First-principles data

| Crystal | Space group | Method | Result |
|---|---|---|---|
| MoO3 | P-421m | r2SCAN | unit cell volume (Z = 4) 226.9 Å³ |
| InGa3Se3S | P3m1 | SevenNet-l3i5+D3(BJ) (machine-learned potential) | unit cell volume 199.9 Å³; number of atoms in the cell 8 |
| pyrochlore silver antimonate | - | PBE0 | unit cell volume 1088 Å³; number of atoms in the cell 80; volume per atom 13.60 Å³ |
| CaNi8F24 | Pm-3 | r2SCAN | volume of the conventional unit cell 384.8 Å³; number of formula units Z 1 |
| MgZnTe2 | P-4m2 | r2SCAN | cell volume V (4 atoms) 124.4 Å³ |
| YErNi2Sb2 | P-4m2 | PET-OMat-S (machine-learned potential) | volume of the conventional unit cell 126.9 Å³; number of atoms in the cell 6; volume per atom 21.15 Å³ |
| Ag2PdO2 | C2/m | r2SCAN | conventional cell volume 135.4 Å³; number of atoms in the cell 10 |
| NdErNi | Cmcm | r2SCAN | unit-cell volume (12 atoms) 294.7 Å³ |
| PdNi2Ga | P4/mmm | AM05 | unit-cell volume (4 atoms) 48.54 Å³; volume per atom 12.13 Å³ |
| SrNiSnGe2 | I4mm | r2SCAN | cell volume 209.1 Å³; number of atoms in the cell 10 |
| W3P | Pm-3n | HSE06 | volume of the unit cell 116.3 Å³; number of formula units Z 2; volume per atom 14.54 Å³ |
| RbAc2GaS5 | I4/mcm | r2SCAN | cell volume V (36 atoms) 961.2 Å³ |
| L12 TiPd3 | Pm-3m | PET-OMat-S (machine-learned potential) | cell volume (4 atoms) 60.36 Å³ |
| Ni3Au3Sn2 | R-3m | PBEsol | cell volume V (hexagonal axes, 24 atoms) 380.1 Å³ |
| NbPd3 | Fmmm | r2SCAN | unit cell volume 244.3 Å³; number of formula units Z 4 |
| BaPdIn | Pbcm | r2SCAN | cell volume 334.6 Å³; number of atoms in the cell 12 |
| Nb3Mo3CuAl | R3 | r2SCAN | unit cell volume (hexagonal axes) 381.4 Å³; number of atoms in the cell 24 |
| PdSbO4 | P2_1/c | r2SCAN | unit-cell volume (12 atoms) 139.8 Å³; volume per atom 11.65 Å³ |
| Cs2PdC2 | P-3m1 | MACE-MPA-0 (machine-learned potential) | unit cell volume 149.4 Å³; number of formula units Z 1; volume per atom 29.88 Å³ |
| Sc2As | P-62m | PBEsol | conventional cell volume 173.7 Å³; number of atoms in the cell 9 |
| TiWCuAl | F-43m | PBEsol | volume of the conventional unit cell (16 atoms) 230.7 Å³ |
| rock-salt tin selenide | - | HSE06 | unit-cell volume (8 atoms) 216.2 Å³ |
| KPO3 (potassium metaphosphate) | Pnma | r2SCAN | cell volume 322.8 Å³; number of formula units Z 4 |
| Ti3CoRu2Si3 | Amm2 | SevenNet-0 (machine-learned potential) | unit-cell volume 250.8 Å³; number of formula units Z 2; volume per atom 13.93 Å³ |